crystal & space group & theory & result \\
\hline
AlTi$_{4}$C$_{2}$S & P$\bar{6}$m2, hexagonal & r²SCAN & unit cell volume (8 atoms) 105.8 Å³ \\
ScHfN2 & R-3m & GGA-PBEsol & volume of the unit cell (hexagonal axes, 12 atoms) 135.0 Å³; volume per atom 11.25 Å³ \\
CoKIO$_{6}$ & P312, trigonal & r2SCAN+U & volume of the unit cell (Z = 1) 129.9 Å³ \\
Ruddlesden-Popper ZrBa$_{2}$O$_{4}$ & I4/mmm, tetragonal & r2SCAN+D3(BJ) & unit cell volume 235.0 Å³; number of formula units Z 2 \\
FeBiO$_{4}$ & Cmmm, orthorhombic & r2SCAN+U & volume of the conventional unit cell 145.1 Å³; number of atoms in the cell 12 \\
niobium monoarsenide & Fm$\bar{3}$m, cubic & r2SCAN+rVV10 & unit cell volume 144.4 Å³; number of formula units Z 4 \\
CuMo & P4/mmm, tetragonal & r2SCAN+SOC & conventional cell volume 27.13 Å³; number of atoms in the cell 2; volume per atom 13.56 Å³ \\
Sc$_{8}$AsP$_{3}$Se$_{4}$ & R$\bar{3}$m, rhombohedral & r²SCAN & conventional cell volume (hexagonal axes, 48 atoms) 952.2 Å³ \\
Al$_{3}$NiTa$_{2}$ & R$\bar{3}$m, rhombohedral & PET-OMat-S (machine-learned potential) & unit-cell volume (hexagonal axes, Z = 3) 266.2 Å³ \\
Ce$_{4}$As$_{3}$ & I$\bar{4}$3d, cubic & r²SCAN & unit cell volume 757.1 Å³; number of formula units Z 4 \\
Re$_{12}$Tl$_{3}$Rb$_{6}$Cs$_{3}$Te$_{29}$Se & R3, rhombohedral & r2SCAN+rVV10 & volume of the unit cell (hexagonal axes, Z = 3) 5835 Å³ \\
SnGeTe$_{2}$ & Imma, orthorhombic & PET-OMAD-S (machine-learned potential) & unit cell volume (32 atoms) 905.5 Å³ \\
SnSiC$_{2}$ & P$\bar{4}$m2, tetragonal & GGA-PBE & cell volume (4 atoms) 52.72 Å³; volume per atom 13.18 Å³ \\
Lu$_{3}$LaO$_{6}$ & Pmn2$_{1}$, orthorhombic & MACE-MPA-0+D3(BJ) (machine-learned potential) & conventional cell volume (Z = 2) 255.1 Å³; volume per atom 12.76 Å³ \\
As4Se3SBr4 & Cm & PET-OMat-S+D3(BJ) (machine-learned potential) & conventional cell volume (Z = 2) 625.8 Å³ \\
Hg2Zn2SeSTe2 & P3m1 & optB88-vdW+U & unit cell volume 229.9 Å³; number of formula units Z 1; volume per atom 28.74 Å³ \\
GeBi$_{2}$Sb$_{2}$Se$_{7}$ & P3m1, trigonal & rVV10 & volume of the conventional unit cell (Z = 1) 338.1 Å³ \\
Al$_{4}$Ga$_{3}$YN$_{8}$ & Pm, monoclinic & PET-MAD-S 1.6 (machine-learned potential) & unit cell volume (16 atoms) 186.4 Å³ \\
Cu$_{3}$S$_{2}$ & R32, rhombohedral & r2SCAN+SOC & unit cell volume (hexagonal axes, Z = 3) 226.6 Å³ \\
rock-salt lanthanum monophosphide & - & HSE & cell volume 221.8 Å³; number of atoms in the cell 8 \\
Co$_{2}$NiFeZr$_{8}$ & P422, tetragonal & r²SCAN & unit cell volume 221.6 Å³; number of formula units Z 1; volume per atom 18.47 Å³ \\
CsCl-type titanium monoaluminide & - & BEEF-vdW & unit cell volume 32.19 Å³; number of formula units Z 1 \\
CuNi$_{2}$Ge$_{3}$ & P6$_{3}$/mcm, hexagonal & HSE & cell volume 171.5 Å³; number of atoms in the cell 12 \\
anatase-type zirconium(IV) oxide & - & r²SCAN & unit cell volume (12 atoms) 172.6 Å³; volume per atom 14.39 Å³ \\